First-principles data

When Ag1 Al4 Si1 (R-3m) is calculated with r²SCAN, the c-axis resistivity scaling figure of merit (ρ_0λ) is 35.09 10⁻¹⁶ Ω m². When B1 La1 Pt3 (P4mm) is calculated with r²SCAN, the c-axis resistivity scaling figure of merit (ρ_0λ) is 32.31 10⁻¹⁶ Ω m². When Ag2 Pd1 Y3 (P4/mmm) (on the lattice of Sc3PdAg2) is calculated with GGA-PBEsol, the c-axis resistivity scaling figure of merit (ρ_0λ) is 10.23 10⁻¹⁶ Ω m². We ran r²SCAN on Al4 Co1 Cu1 (R-3m) and found that its c-axis resistivity scaling figure of merit (ρ_0λ) is 11.45 10⁻¹⁶ Ω m². When SrCaAg2 (P4/mmm) is calculated with optB88-vdW, the c-axis resistivity scaling figure of merit (ρ_0λ) is 11.81 10⁻¹⁶ Ω m². When As1 Nb1 Zr1 (P4/nmm) is calculated with GGA-PBEsol, the c-axis resistivity scaling figure of merit (ρ_0λ) is 17.86 10⁻¹⁶ Ω m². We ran r²SCAN on hafnium nickel tin (P63/mmc) and found that its c-axis resistivity scaling figure of merit (ρ_0λ) is 4.245 10⁻¹⁶ Ω m².